Calculated properties

Calculations on Ti2IrAu (P4/mmm) with r2SCAN yield a mean ε2 over 800–2500 nm (interband only, no Drude term) of 40.
Calculations on TiAuGaAl (Pmmm) with r2SCAN yield a mean ε2 over 800–2500 nm (interband only, no Drude term) of 21.
Calculations on Au₅InGe (P4/mmm) with r2SCAN yield a mean ε2 over 800–2500 nm (interband only, no Drude term) of 27.
With r2SCAN, we obtain for Sc₂ReSi₂ (P4/mbm) a mean ε2 over 800–2500 nm (interband only, no Drude term) of 26.
Calculations on Y₈GeSi₃Se₄ (R3̄m) with r2SCAN yield a mean ε2 over 800–2500 nm (interband only, no Drude term) of 13.
With r2SCAN, we obtain for LaRuSn₂ (P2₁/m) a mean ε2 over 800–2500 nm (interband only, no Drude term) of 24.
With r2SCAN, we obtain for CaLa2Ru (C2/m) a mean ε2 over 800–2500 nm (interband only, no Drude term) of 37.
Calculations on Cu₃Ag₄ (I4/mmm) with r2SCAN yield a mean ε2 over 800–2500 nm (interband only, no Drude term) of 4.7.
With r2SCAN, we obtain for Nb₁₀Ga₆N (P3̄1m) a mean ε2 over 800–2500 nm (interband only, no Drude term) of 38.
Calculations on Ba₃Au₂Sb₂ (C2/m) with r²SCAN+rVV10 yield a mean ε2 over 800–2500 nm (interband only, no Drude term) of 10.
With r2SCAN, we obtain for Rh₅Ga₂As (Pbam) a mean ε2 over 800–2500 nm (interband only, no Drude term) of 39.
Calculations on VFePt2 (P4/mmm) with r2SCAN yield a mean ε2 over 800–2500 nm (interband only, no Drude term) of 46.
With r2SCAN, we obtain for LaPdCu (P-6m2) a mean ε2 over 800–2500 nm (interband only, no Drude term) of 31.
Calculations on La5Ir2Ge (I4/mcm) with r2SCAN yield a mean ε2 over 800–2500 nm (interband only, no Drude term) of 42.
Calculations on Mg₂Ir₂In (P4/mbm) with r2SCAN yield a mean ε2 over 800–2500 nm (interband only, no Drude term) of 9.5.
Calculations on Ho3Ag3Ga8 (Immm) with r2SCAN yield a mean ε2 over 800–2500 nm (interband only, no Drude term) of 39.
With r2SCAN, we obtain for Hf₃ZrZnGa₁₁ (P4mm) a mean ε2 over 800–2500 nm (interband only, no Drude term) of 28.
Calculations on Zr₃Ag₂Al₇ (R3̄m) with r2SCAN yield a mean ε2 over 800–2500 nm (interband only, no Drude term) of 36.
Calculations on TiNb3Mn4 (P4/mmm) with r2SCAN yield a mean ε2 over 800–2500 nm (interband only, no Drude term) of 19.
With r²SCAN+rVV10, we obtain for Sr2Bi3 (Immm) a mean ε2 over 800–2500 nm (interband only, no Drude term) of 7.2.
With r2SCAN, we obtain for ScRhZn₂ (I4/mmm) a mean ε2 over 800–2500 nm (interband only, no Drude term) of 8.2.
With r²SCAN+rVV10, we obtain for Ca₂Sn₂Bi₃ (C2/m) a mean ε2 over 800–2500 nm (interband only, no Drude term) of 20.
Calculations on Y4Ga5Ge2 (P2/m) with r2SCAN yield a mean ε2 over 800–2500 nm (interband only, no Drude term) of 33.
With r2SCAN, we obtain for K₂Ga₂Sn (I4/mmm) a mean ε2 over 800–2500 nm (interband only, no Drude term) of 14.
With r2SCAN, we obtain for Sc₂Cu₂Sb (P4/mbm) a mean ε2 over 800–2500 nm (interband only, no Drude term) of 31.
With r2SCAN, we obtain for Y3RuZn2 (P4/mmm) a mean ε2 over 800–2500 nm (interband only, no Drude term) of 18.
Calculations on BaCuGe (Pnma) with r2SCAN yield a mean ε2 over 800–2500 nm (interband only, no Drude term) of 14.
Calculations on LaNiPtAl5 (Imm2) with r2SCAN yield a mean ε2 over 800–2500 nm (interband only, no Drude term) of 27.
With r2SCAN, we obtain for Sc₂PtSb (Amm2) a mean ε2 over 800–2500 nm (interband only, no Drude term) of 16.
With r2SCAN, we obtain for LuIrSn (P6̄2m) a mean ε2 over 800–2500 nm (interband only, no Drude term) of 23.
Calculations on ScCu₂In (P6₃/mmc) with r2SCAN yield a mean ε2 over 800–2500 nm (interband only, no Drude term) of 30.
With r²SCAN+rVV10, we obtain for Y₈AsP₃Te₃ (R3̄m) a mean ε2 over 800–2500 nm (interband only, no Drude term) of 12.